First-principles data

compound & space group & case & theory & result & expt. \\
\hline
NbKSe2 & Cm, #8 & - & r2SCAN+rVV10 & density 5.10 g/cm³; energy above competing phases 33 meV/atom; cohesive energy 4.45 eV/atom & - \\
Rb4Nb4SbO24B7 & P1, #1 & - & DFT-r2SCAN & density 3.75 g/cm³; energy above competing phases 19 meV/atom; cohesive energy 6.18 eV/atom & - \\
CdLiNaGe & Pnma, #62 & - & DFT-r2SCAN & density 4.24 g/cm³; energy above competing phases 12 meV/atom; cohesive energy 2.16 eV/atom; states at Fermi level 0.07 per eV per atom & - \\
silver indium sulfide (AgInS2) & R3m, #160 & - & DFT-r2SCAN & density 5.43 g/cm³; energy above competing phases 60 meV/atom; cohesive energy 3.30 eV/atom & AgInS2 (chalcopyrite, I-42d): density 4.97 g/cm³ \\
Th4Pt4CdBi & P4/m & - & DFT-r2SCAN & density 13.81 g/cm³; energy above competing phases -12 meV/atom; cohesive energy 6.13 eV/atom; states at Fermi level 0.53 per eV per atom & - \\
Pt3Al3Ti2 & R-3m, #166 & superlattice period 2 + 2 & DFT-r2SCAN & density 10.38 g/cm³; mean distance to the nearest neighbour 2.650 Å; lattice constant a 5.569 Å; lattice constant c 27.23 Å; mean distance from Al to its 12 nearest neighbours 2.795 Å; mean distance from Pt to its 12 nearest neighbours 2.779 Å & - \\
Ba(NH3)2(BH4)2 & Pnc2 & - & r2SCAN+rVV10 & density 1.84 g/cm³ & - \\
CuLuTe2 & P3m1, #156 & - & r2SCAN+rVV10 & density 7.58 g/cm³; energy above competing phases 37 meV/atom; cohesive energy 4.37 eV/atom & - \\